Computed values

NaPbPdO₄ (C2/c) / DFT (r2SCAN) / computed minimum direct band gap: 0.70 eV / computed band gap with SOC: 0.51 eV